Simulation summary

Ti3MoSi2 (Cmmm) by SevenNet-l3i5 (machine-learned potential) => min. optical phonon freq. at Γ (imag. as negative) 106.7 cm-1
ScBiS3 (R3c), uniaxially strained by +1.6% along [1-100], zero transverse strain by DFT-r2SCAN => min. optical phonon freq. at Γ (imag. as negative) 44.00 cm-1
Ga2Al3P3Sb2 (Imm2) by DFT-PBEsol => min. optical phonon freq. at Γ (imag. as negative) 57.15 cm-1
Ag2HgGeS2Te2 (Fmm2) by PET-OMAD-S (machine-learned potential) => min. optical phonon freq. at Γ (imag. as negative) 12.54 cm-1
Ca3Sc2ZrO9 (P-3m1) by MACE-MPA-0 (machine-learned potential) => min. optical phonon freq. at Γ (imag. as negative) -193.9 cm-1
ordered In0.2Al0.8Sb0.2As0.8 (Imm2), +0.5% (001) biaxial strain by DFT-PBEsol => min. optical phonon freq. at Γ (imag. as negative) 50.29 cm-1
Mg2STe (P3m1), at 4 GPa by DFT-PBEsol => min. optical phonon freq. at Γ (imag. as negative) 52.35 cm-1
3R-InSe by DFT (LDA) => min. optical phonon freq. at Γ (imag. as negative) 39.98 cm-1
B2AsN (P-4m2) by DFT-HSE06 => min. optical phonon freq. at Γ (imag. as negative) 333.4 cm-1
MoPAs (Cmc21), ε_biax = -2.25% in the (001) plane, all other strains zero by MACE-MPA-0 (machine-learned potential) => min. optical phonon freq. at Γ (imag. as negative) 138.5 cm-1
HfVC (Fmmm) by PET-OMat-S (machine-learned potential) => min. optical phonon freq. at Γ (imag. as negative) 67.22 cm-1
ordered Fe3Al0.5Ga0.5Si2 (I4/mmm), +3% uniaxial strain parallel to [001] by DFT-HSE06 => min. optical phonon freq. at Γ (imag. as negative) 143.8 cm-1